r2SCAN gives Ba3In2Sn2 intermetallic [P4_2/mnm, No. 136] a conventional cell volume (28 atoms) of 1105 Å³ and a volume per atom of 39.47 Å³.
HSE06 predicts that Ag2Ga3 intermetallic [P-3m1, No. 164] has a conventional cell volume (Z = 1) of 95.70 Å³.
r2SCAN+rVV10 gives As4S6 [Fd-3m, No. 227] a conventional cell volume (Z = 8) of 2555 Å³.
HSE06 gives LiSrLaF6 (lithium strontium lanthanum fluoride) [P-6, No. 174] a conventional cell volume (9 atoms) of 124.5 Å³.
PET-OMat-S (machine-learned potential) gives SiC [P3m1, No. 156] a conventional cell volume (Z = 6) of 133.5 Å³.
r2SCAN gives ZnZr3 intermetallic [Pmmn, No. 59] a conventional cell volume of 166.0 Å³ and a number of formula units Z of 2.
r2SCAN predicts that BaPuO3 (barium plutonium oxide) [Pnma, No. 62] has a conventional cell volume (20 atoms) of 337.0 Å³.
r2SCAN gives Cs8Cd7In8RuF48 [Cm, No. 8] a conventional cell volume of 2586 Å³ and a number of atoms in the cell of 144.